DFT results

crystal  method  remark  static relative permittivity
a-Ta₀.₆₃Hf₀.₃₇O₂.₃₁  r²SCAN  a learned potential made the glass  18.274
amorphous Al70Si22Sr8 oxide  r²SCAN  a learned potential made the glass  7.696
a-Hf₀.₅₂Si₀.₃₂Sr₀.₁₆O₁.₈₄  r²SCAN  a learned potential made the glass  10.851
a-Ge₀.₅Te₀.₂₆As₀.₁₄Se₀.₁  r²SCAN  a learned potential made the glass  25.076
amorphous Hf77Ba23 oxide  r²SCAN  a learned potential made the glass  16.874
a-Al₀.₇₂Sr₀.₁₅B₀.₁₃O₁.₄₃  r²SCAN  a learned potential made the glass  7.861
amorphous As26Ge8Se66  r²SCAN  a learned potential made the glass  10.031
a-Ta₀.₅₂Ga₀.₂₅Pb₀.₂₃O₁.₉  r²SCAN  a learned potential made the glass  17.5
a-InSnOx (In:Sn = 60:40)  r²SCAN  a learned potential made the glass  16.100
amorphous Sn52Zn48 oxide  r²SCAN  a learned potential made the glass  14.042
amorphous gallium indium oxide (Ga₀.₉₂In₀.₀₈O₁.₅)  r²SCAN  a learned potential made the glass  12.2
a-Si₀.₉₅Li₀.₀₅O₁.₉₃  r²SCAN  a learned potential made the glass  3.987
amorphous Si75Ti19Zn6 oxide  r²SCAN  a learned potential made the glass  5.485
a-InSnZnOx (In:Sn:Zn = 64:31:5)  r²SCAN  a learned potential made the glass  18.770
a-Ge₀.₅₅Ti₀.₄₅Ox  r²SCAN  a learned potential made the glass  11.823
amorphous hafnium lutetium oxynitride (Hf₀.₈₇Lu₀.₁₃O₁.₁₅₆N₀.₅₁₉)  r²SCAN  a learned potential made the glass  21.077
amorphous hafnium silicon aluminum oxynitride (Hf₀.₄Si₀.₃₆Al₀.₂₄O₀.₈₄₄N₀.₆₉₁)  r²SCAN  a learned potential made the glass  13.650
amorphous aluminum silicon boron oxynitride (Al₀.₆₃Si₀.₃₂B₀.₀₅O₀.₉₅₅N₀.₄₇)  r²SCAN  a learned potential made the glass  8.451
a-Te₀.₃₇Ge₀.₃₆Si₀.₂₇  r²SCAN  a learned potential made the glass  20.143
a-Zn₀.₃₃In₀.₂₉Ga₀.₂₈Si₀.₁O₁.₃₈  r²SCAN  a learned potential made the glass  13.128
amorphous Ti30Al29Hf25Sr16 oxide  r²SCAN  a learned potential made the glass  15.054
a-Si₀.₇₁Al₀.₂₉O₁.₈₆  r²SCAN  a learned potential made the glass  4.610
a-SiCNH (atomic ratio Si:C:N:H = 56:10:27:7, 2.392 g/cm3)  r²SCAN  a learned potential made the glass  11.780
amorphous silicon aluminum oxynitride (Si₀.₆Al₀.₄O₀.₉₇₆N₀.₅₄₉)  r²SCAN  a learned potential made the glass  7.389
a-Ge₀.₄₂Se₀.₃₁Te₀.₁₉P₀.₀₈  r²SCAN  a learned potential made the glass  21.290
a-In₀.₅₆Si₀.₂₆Ga₀.₁W₀.₀₈O₁.₇₅  r²SCAN  a learned potential made the glass  11.358
a-Al₀.₇₁Lu₀.₁₄Mg₀.₁La₀.₀₅O₁.₄₅  r²SCAN  a learned potential made the glass  9.655
a-Si₀.₆₈B₀.₂₂P₀.₁O₁.₉₄  r²SCAN  a learned potential made the glass  3.72
amorphous Si55Al45 oxynitride with 37% N  r²SCAN  a learned potential made the glass  7.799
a-As₀.₃₉Se₀.₃₄Ge₀.₂₇  r²SCAN  a learned potential made the glass  15.748
amorphous Si91Mg9 oxynitride with 27% N  r²SCAN  a learned potential made the glass  5.80
amorphous lanthanum yttrium barium silicon oxynitride (La₀.₅₅Y₀.₁₇Ba₀.₁₄Si₀.₁₄O₀.₆₈₉N₀.₅₄₁)  r²SCAN  a learned potential made the glass  23.258